| Compound | Symmetry | Functional | Result |
|---|---|---|---|
| Na₂LiS₃ | No. 38 | PET-OMat-S (machine-learned potential) | cell volume 505.2 Å³; number of atoms in the cell 24 |
| MgTaAu2 | I4/mmm | r2SCAN+SOC | cell volume (Z = 2) 139.5 Å³ |